{"compound": "Li6O6Se", "space_group": "R-3", "method": "HSE06", "theoretical bandgap energy [eV]": 4.4}
{"compound": "Ce2Se6Tl2U", "space_group": "C2/m", "method": "r2SCAN+rVV10", "energy above the convex hull [meV/atom]": 50, "E_coh [eV/atom]": 4.77, "density ρ [g/cm3]": 6.44, "SOC-corrected formation energy [eV/atom]": -1.505}
{"compound": "CsCuS2TeZr", "space_group": "Cmcm", "method": "r2SCAN+rVV10", "⟨V_Bader⟩(Cs) [Å³]": 37.3, "⟨V_Bader⟩(Cu) [Å³]": 13.7, "⟨V_Bader⟩(Zr) [Å³]": 13.4, "⟨V_Bader⟩(Te) [Å³]": 37.4, "⟨V_Bader⟩(S) [Å³]": 30.2}
{"compound": "Au4CuIn4", "space_group": "I-42m", "method": "MACE-MPA-0 (machine-learned potential)", "formation energy per atom [eV/atom]": -0.1}
{"compound": "CuLaS3Sr", "space_group": "Pnma", "method": "HSE06 with spin-orbit coupling", "Eg,dir − Eg (HSE06+SOC) [eV]": 0.00, "HSE06 band gap reduction due to spin-orbit coupling [eV]": 0.00}
{"compound": "ordered MgW0.5Mo0.5O3", "space_group": "P1", "method": "r2SCAN+U", "energy above the convex hull [meV/atom]": 59, "density ρ [g/cm3]": 6.39}
{"compound": "InGaZnO4 (IGZO)", "space_group": "R3m", "system": "+1.5% [1-100] uniaxial strain", "method": "PBEsol", "remark": "doubtful", "mean high-frequency relative permittivity": 4.646, "directionally averaged long-wavelength refractive index": 2.156, "measured": "unstrained InGaZnO4 (phase not stated): electronic permittivity = 3.6"}
{"compound": "Al4O7V", "space_group": "Cmcm", "system": "calculated at 300 K", "method": "r2SCAN+U", "median MFP of heat-carrying phonons [nm]": 66, "κ-weighted median phonon speed [km s⁻¹]": 3.8, "median lifetime of heat-carrying phonons [ps]": 16}